{"formula": "Ti₇BeB₈C₂", "sg": "P3̄m1, no. 164", "case": "partner: Cu(001)", "xc": "r2SCAN+rVV10", "Wad on Cu(001) (r²SCAN+rVV10) [J/m^2]": 4.43, "Wad/W_coh with Cu(001) (r²SCAN+rVV10)": 1.08}